{"compound": "Al1 In2 N4 Sc1", "space_group": "No. 166", "method": "vdW-DF-cx", "volume of the conventional unit cell (hexagonal axes) [Å³]": 274.1, "number of formula units Z": 3}
{"compound": "TiPdGe", "space_group": "P-62m", "method": "PET-MAD-S 1.6 (machine-learned potential)", "volume of the conventional unit cell [Å³]": 139.8, "number of formula units Z": 3}
{"compound": "Cu2 Pd3 W1", "space_group": "No. 123", "method": "hybrid DFT (HSE06)", "conventional cell volume [Å³]": 83.75, "number of formula units Z": 1}
{"compound": "Ag4 Cs1 K1 Rb2 S4", "space_group": "No. 12", "method": "DFT (PBEsol)", "cell volume V [Å³]": 631.1, "number of formula units Z": 2}
{"compound": "Al3 Ca1", "space_group": "No. 194", "method": "r2SCAN+rVV10", "unit cell volume (Z = 2) [Å³]": 166.3}
{"compound": "Co3Pd2", "space_group": "P4/mmm", "method": "DFT (PBEsol)", "volume of the unit cell [Å³]": 122.6, "number of formula units Z": 2}
{"compound": "defect chalcopyrite zinc aluminum telluride", "method": "DFT (r2SCAN)", "volume of the conventional unit cell (Z = 2) [Å³]": 435.1, "volume per atom [Å³]": 31.08}
{"compound": "Li1 Lu1 Ni1 Sn1", "space_group": "No. 216", "method": "DFT (LDA)", "unit cell volume (Z = 4) [Å³]": 249.1}
{"compound": "Dy2IrNi", "space_group": "Fm-3m", "method": "DFT (PBEsol)", "cell volume [Å³]": 297.3, "number of atoms in the cell": 16}
{"compound": "TiPt3S3Te3Se2", "space_group": "Cm", "method": "r2SCAN+D3(BJ)", "unit cell volume (24 atoms) [Å³]": 533.7}
{"compound": "rhombohedral ScCuO2", "method": "DFT (PBEsol)", "conventional cell volume (hexagonal axes, 12 atoms) [Å³]": 151.0}
{"compound": "Mg7 Nd1", "space_group": "No. 123", "method": "DFT (PBE)", "unit cell volume [Å³]": 196.9, "number of atoms in the cell": 8}
{"compound": "ZnTiO3", "space_group": "Cmc21", "method": "DFT (PBEsol)", "unit cell volume (Z = 4) [Å³]": 209.4}
{"compound": "Fe3F8", "space_group": "C2/m", "method": "r2SCAN+U+rVV10", "volume of the conventional unit cell [Å³]": 280.3, "number of atoms in the cell": 22, "volume per atom [Å³]": 12.74}
{"compound": "PbS", "space_group": "P63/mmc", "method": "DFT (r2SCAN)", "unit-cell volume (4 atoms) [Å³]": 108.0}
{"compound": "Cu2 Rh1 Zn3", "space_group": "No. 65", "method": "DFT (r2SCAN)", "unit cell volume [Å³]": 307.4, "number of atoms in the cell": 24, "volume per atom [Å³]": 12.81}
{"compound": "CF4 (perfluoromethane)", "space_group": "No. 43", "method": "rev-vdW-DF2", "cell volume [Å³]": 523.2, "number of atoms in the cell": 40}
{"compound": "MnCu5Al", "space_group": "P4/mmm", "method": "HSE12", "remark": "not the ground state", "unit-cell volume (7 atoms) [Å³]": 99.45, "volume per atom [Å³]": 14.21}
{"compound": "Hg1 Pb4 S3 Se2", "space_group": "No. 107", "method": "MACE-MPA-0 (machine-learned potential)", "unit-cell volume (Z = 2) [Å³]": 552.0}
{"compound": "B20 cobalt monosilicide", "space_group": "No. 198", "method": "WC", "conventional cell volume [Å³]": 84.89, "number of formula units Z": 4, "volume per atom [Å³]": 10.61}
{"compound": "Se4 Sn1 Zr1", "space_group": "No. 164", "method": "PBE+D3(BJ)", "cell volume V (12 atoms) [Å³]": 298.7}
{"compound": "As2 Mg1 Se4", "space_group": "No. 12", "method": "DFT (r2SCAN)", "cell volume (Z = 2) [Å³]": 364.7, "volume per atom [Å³]": 26.05}
{"compound": "Na2 Pd1 S2", "space_group": "No. 36", "method": "hybrid DFT (HSE06)", "volume of the conventional unit cell (20 atoms) [Å³]": 401.7}
{"compound": "B1 zirconium(III) nitride", "method": "DFT (PBE)", "unit-cell volume [Å³]": 97.54, "number of atoms in the cell": 8}